compound	symmetry	method	mean atomic volume [Å³/atom]
GaCu<sub>2</sub>Nb	P4/mmm	PET-OMAD-S (machine-learned potential)	13.7
Ni<sub>2</sub>PaGe<sub>2</sub>	I4/mmm	PBEsol	15.5